CdMg3Se4 (Pmm2)
functional: HLE17
onset of strong absorption (10 per μm): 3.788 eV
reflectance at 589 nm: 13.79 %
refractive index at 589 nm: 2.181
extinction coefficient at 589 nm: 0.000
refractive index at 193 nm: 2.664
extinction coefficient at 193 nm: 1.541

Cd4Ga6O12S (No. 217)
functional: DD-r²SCANH
onset of strong absorption (10 per μm): 4.830 eV
reflectance at 589 nm: 7.204 %
refractive index at 589 nm: 1.734
extinction coefficient at 589 nm: 0.000
refractive index at 193 nm: 1.956
extinction coefficient at 193 nm: 0.338

cinnabar-type HgSe, +3.6% shear strain between [11-20] and [1-100]
functional: DD-r²SCANH
onset of strong absorption (10 per μm): 2.626 eV
reflectance at 589 nm: 31.71 %
refractive index at 589 nm: 3.572
extinction coefficient at 589 nm: 0.132
refractive index at 193 nm: 1.204
extinction coefficient at 193 nm: 2.006
measured: unstrained HgSe (F-43m): refractive index = 3.46 (at 589 nm)

MgSO4 (I-4), Se substituting for S, 1 in 4
functional: GGA-PBEsol
onset of strong absorption (10 per μm): 6.053 eV
reflectance at 589 nm: 4.195 %
refractive index at 589 nm: 1.515
extinction coefficient at 589 nm: 0.000
refractive index at 193 nm: 1.405
extinction coefficient at 193 nm: 0.483

CaHfNb2O8 (No. 119)
functional: GGA-PBEsol
onset of strong absorption (10 per μm): 4.367 eV
reflectance at 589 nm: 15.32 %
refractive index at 589 nm: 2.286
extinction coefficient at 589 nm: 0.000
refractive index at 193 nm: 2.469
extinction coefficient at 193 nm: 1.383

Sb2O3 (No. 167)
functional: r²SCAN-L
onset of strong absorption (10 per μm): 3.039 eV
reflectance at 589 nm: 21.73 %
refractive index at 589 nm: 2.746
extinction coefficient at 589 nm: 0.000
refractive index at 193 nm: 2.156
extinction coefficient at 193 nm: 2.089
measured: Sb2O3 (senarmontite, Fd-3m): refractive index = 2.08 (single crystal, at 589 nm)

Na2LiCu3C6 (No. 155), on the lattice of Na2LiAu3C6
functional: HSE06
onset of strong absorption (10 per μm): 3.619 eV
reflectance at 589 nm: 8.603 %
refractive index at 589 nm: 1.830
extinction coefficient at 589 nm: 0.000
refractive index at 193 nm: 1.534
extinction coefficient at 193 nm: 0.796

MgZnAl4O8 (Amm2)
functional: r²SCAN
onset of strong absorption (10 per μm): 6.412 eV
reflectance at 589 nm: 8.015 %
refractive index at 589 nm: 1.790
extinction coefficient at 589 nm: 0.000
refractive index at 193 nm: 2.055
extinction coefficient at 193 nm: 0.154